{"formula": "HfTa2Al4 intermetallic", "sg": "#139", "xc": "r²SCAN", "cell volume V [Å³]": 241.4, "number of formula units Z": 2}
{"formula": "Pb2ZnSTe2", "sg": "P3m1", "xc": "MACE-MPA-0+D3(BJ) (machine-learned potential)", "cell volume V (6 atoms) [Å³]": 204.4}
{"formula": "LaPd2Al2 intermetallic", "sg": "#129", "xc": "r²SCAN", "cell volume V [Å³]": 197.1, "number of formula units Z": 2}
{"formula": "MgCd6O7", "sg": "Imm2", "xc": "r2SCAN+D4", "cell volume V (28 atoms) [Å³]": 432.0}
{"formula": "CdI2-type magnesium iodide", "sg": "#164", "xc": "HSE06", "cell volume V [Å³]": 116.1, "number of formula units Z": 1}
{"formula": "WTeS", "sg": "C2/m", "xc": "vdW-DF2", "cell volume V (Z = 8) [Å³]": 607.0}
{"formula": "double perovskite Cs2KInF6", "xc": "OFR2", "cell volume V [Å³]": 777.9, "number of formula units Z": 4}
{"formula": "MnSi3C2N2", "sg": "#115", "xc": "r²SCAN", "cell volume V (Z = 1) [Å³]": 83.04}
{"formula": "CoHfF6 (cobalt hafnium fluoride)", "sg": "#225", "xc": "r2SCAN+rVV10", "cell volume V [Å³]": 513.3, "number of formula units Z": 4}
{"formula": "Ba6Rh2Ag", "sg": "C2/m", "xc": "r2SCAN+rVV10", "cell volume V (Z = 2) [Å³]": 784.3, "volume per atom [Å³]": 43.57}
{"formula": "HAsO2 (metaarsenous acid)", "sg": "#45", "xc": "r²SCAN", "cell volume V (32 atoms) [Å³]": 403.2, "volume per atom [Å³]": 12.60}
{"formula": "Zr2Co2Au intermetallic", "sg": "#71", "xc": "PBEsol", "cell volume V (10 atoms) [Å³]": 159.0}
{"formula": "C12H6O4S4", "sg": "#14", "xc": "r2SCAN+rVV10", "cell volume V [Å³]": 622.4, "number of atoms in the cell": 52}
{"formula": "CdZnAs4 (cadmium zinc arsenide)", "sg": "#22", "xc": "PET-OMat-S (machine-learned potential)", "cell volume V [Å³]": 586.9, "number of formula units Z": 4}
{"formula": "ZnSiN2", "sg": "P3m1", "xc": "LDA", "cell volume V (4 atoms) [Å³]": 40.84}
{"formula": "Cu2Ti5O11 (copper titanium oxide)", "sg": "#1", "xc": "r2SCAN+U", "cell volume V [Å³]": 466.9, "number of atoms in the cell": 36}
{"formula": "Cu2MoO4 (copper molybdenum oxide)", "sg": "#15", "xc": "r²SCAN", "cell volume V [Å³]": 462.6, "number of formula units Z": 4}
{"formula": "Pd5Ag intermetallic", "sg": "#12", "xc": "PET-OMat-S (machine-learned potential)", "cell volume V (Z = 2) [Å³]": 188.4, "volume per atom [Å³]": 15.70}
{"formula": "Sc2Co2MnFeGe4", "sg": "C222", "xc": "PBEsol", "remark": "not the ground state", "cell volume V (20 atoms) [Å³]": 292.7}
{"formula": "Sr4Sb2O", "sg": "#107", "xc": "SG4", "cell volume V (Z = 2) [Å³]": 419.3}
{"formula": "NbCo2Cu intermetallic", "sg": "#225", "xc": "HSE03", "remark": "doubtful: a missing or small moment may come from starting with too little spin, or none", "cell volume V (16 atoms) [Å³]": 194.1, "volume per atom [Å³]": 12.13}
{"formula": "NbTc2Al intermetallic", "sg": "#225", "xc": "r²SCAN", "cell volume V (16 atoms) [Å³]": 240.2}
{"formula": "TaIr4Ge (tantalum iridium germanide)", "sg": "#11", "xc": "r²SCAN", "cell volume V (Z = 4) [Å³]": 357.6, "volume per atom [Å³]": 14.90}
{"formula": "Ti2VSi2 (titanium vanadium silicide)", "sg": "#127", "xc": "r²SCAN", "cell volume V (10 atoms) [Å³]": 144.6}
{"formula": "SiS2 (silicon disulfide)", "sg": "#137", "xc": "r²SCAN", "cell volume V (Z = 2) [Å³]": 131.6}
{"formula": "Cu2HgSnS3Se", "sg": "#8", "xc": "r²SCAN", "cell volume V (Z = 2) [Å³]": 354.3}
{"formula": "Co3Ni4ZnGa4 intermetallic", "sg": "#164", "xc": "r²SCAN", "cell volume V [Å³]": 282.2, "number of atoms in the cell": 24}
{"formula": "HgN3 (mercurous azide)", "sg": "#14", "xc": "r2SCAN+rVV10", "cell volume V (Z = 4) [Å³]": 252.3}
{"formula": "Hf2Nb2CN2", "sg": "#44", "xc": "PBEsol", "cell volume V [Å³]": 176.5, "number of formula units Z": 2}
{"formula": "BaZnO2 (barium zincate)", "sg": "#152", "xc": "rigid-ion Morse (force field)", "cell volume V [Å³]": 204.9, "number of atoms in the cell": 12}
{"formula": "Pb3Si2GeC6", "sg": "#157", "xc": "r²SCAN", "cell volume V (Z = 1) [Å³]": 172.5}
{"formula": "zinc-blende SnGe", "xc": "LAK", "cell volume V [Å³]": 245.4, "number of formula units Z": 4}